Calculated properties

Cu2YTe3 [C2/m], element: Cu / r²SCAN+rVV10, harmonic / ratio of the frequencies just above and just below the lowest phonon gap in r2SCAN (1 for a gapless spectrum): 1 / vibrational zero-point energy at the r²SCAN level: 22.2 meV atom⁻¹ / S_vib(298 K, r2SCAN): 250.2 J/(mol K) / r2SCAN Cu-projected mean phonon frequency ⟨ω⟩: 127 cm^-1 / r²SCAN average force constant of copper: 69 N/m / square root of the one-axis MSD of copper atoms at 0 K calculated with the r²SCAN functional: 0.0509 Å
Ru3FeDy2Si4 [C222] / PBEsol+DMFT / γ_el: 15.63 mJ/(mol K²)
SnIr [P6/mmm] / r2SCAN / formation energy relative to the convex hull: 78 meV atom⁻¹ / cohesive energy E_c: 5.37 eV atom⁻¹ / DOS(E_F): 0.26 per eV per atom / bare electronic specific heat coefficient γ: 1.24 mJ/(mol K²) / volumetric mass density: 13.04 g/cm³ / spin-orbit-corrected formation energy per atom: -0.138 eV atom⁻¹
LaPtCu [P-6m2] / r2SCAN / formation energy relative to the convex hull: 49 meV atom⁻¹ / cohesive energy E_c: 5.30 eV atom⁻¹ / DOS(E_F): 0.57 per eV per atom / bare electronic specific heat coefficient γ: 4.02 mJ/(mol K²) / volumetric mass density: 10.18 g/cm³ / spin-orbit-corrected formation energy per atom: -0.776 eV atom⁻¹